RaBi₂F₈ (C2/m, no. 12)
functional: r²SCAN with spin–orbit coupling
hole-band spin splitting: 0.00 meV
valence-band spin-splitting coefficient α: 0.00 eV Å
energy separation of the spin-split conduction bands: 0.00 meV
k-linear conduction-band spin-splitting coefficient: 0.00 eV Å

Na₄RuO₄ (P-1, no. 2)
functional: r2SCAN meta-GGA
total magnetic moment per atom: 0.0 μB per atom

SrCm2O4 (Cmcm)
functional: r2SCAN meta-GGA
size of the spin moment μ_S per curium atom with spin-orbit interaction included: 6.10 Bohr magnetons

PZT 50/50 (Pb₂ZrTiO₆) (Cc, no. 9)
functional: r2SCAN meta-GGA
distance to the convex hull: 31 meV per atom
cohesive energy: 5.92 eV/atom
mass density: 7.89 g/cm^3
formation enthalpy with spin-orbit coupling: -2.550 eV/atom

Hf₄TaN₄ (I4/m, no. 87)
functional: r2SCAN meta-GGA
Wulff-averaged surface energy: 1.86 J/m^2
fraction of the Wulff shape covered by the predominant {hkl} family: 62 %
flatness of the Wulff polyhedron: 1.04
equilibrium crystal shape (ECS) elongation: 1
sphericity of the equilibrium crystal shape: 0.83
energy of formation of a 5 nm nanocrystal: -1.421 eV/atom

Hg₉Al₂Ge₄F₂₄ (P-3, no. 147), (0001) surface
functional: r²SCAN+rVV10
surface energy: 0.3 J/m^2

K₃La₂CeSe₆ (C2/m, no. 12)
functional: r²SCAN+rVV10
zz component of the La electric-field-gradient tensor in its principal axis system: 4.14 ×10²¹ V/m²
asymmetry parameter of the electric field gradient at La: 0.00
abs(C_Q) for La: 20.6 MHz
highest NQR transition frequency for La: 4.42 MHz

Y2Au3Al6 (P-62m)
functional: r2SCAN meta-GGA
zz component of the Y electric-field-gradient tensor in its principal axis system: -1.96 ×10²¹ V/m²
asymmetry parameter of the electric field gradient at Y: 0.00